Within hybrid DFT (HSE06), monoclinic rubidium potassium ytterbium fluoride Rb<sub>2</sub>KYbF<sub>6</sub> in P2<sub>1</sub>/c is found to have a calculated least direct gap of 6.81 eV.
Within hybrid DFT (HSE06), rhombohedral Ca<sub>2</sub>ZnTeO<sub>6</sub> in R-3 is found to have a calculated least direct gap of 4.19 eV, a calculated band gap with spin-orbit coupling of 4.15 eV and a calculated least direct gap with spin-orbit coupling of 4.18 eV.
defect chalcopyrite CdGa2Se4 in I-4 was studied in hybrid DFT (HSE06), where its calculated least direct gap equals 2.42 eV and its calculated band gap with spin-orbit coupling equals 2.27 eV. As measured, CdGa2Se4 (I-4) has a smallest direct gap of 2.43 eV (direct, optical absorption) and a band gap of 2.43 eV (single crystal, photoelectric measurements).
Within DFT (r2SCAN), triclinic silver fluoride Ag<sub>5</sub>F<sub>7</sub> in P-1 is found to have a calculated least direct gap of 0.28 eV.
Within hybrid DFT (HSE06), monoclinic calcium cerium thorium nitride Ca<sub>3</sub>Ce<sub>2</sub>ThN<sub>6</sub> in C2/m is found to have a calculated least direct gap of 2.35 eV, a calculated band gap with spin-orbit coupling of 2.14 eV and a calculated least direct gap with spin-orbit coupling of 2.14 eV.
CaLaAlGeN4 in I-4 was studied in hybrid DFT (HSE06), where its calculated least direct gap equals 4.31 eV, its calculated band gap with spin-orbit coupling equals 4.08 eV, its density equals 5.14 g/cm³ and its energy above competing phases equals 74 meV/atom.
Within hybrid DFT (HSE06), La3Cd2Sb3O14 in R-3m is found to have a calculated least direct gap of 3.70 eV, a calculated band gap with spin-orbit coupling of 3.69 eV and a calculated least direct gap with spin-orbit coupling of 3.69 eV.
NaGaP in C2/m was studied in hybrid DFT (HSE06), where its calculated least direct gap equals 1.39 eV and its calculated band gap with spin-orbit coupling equals 1.05 eV.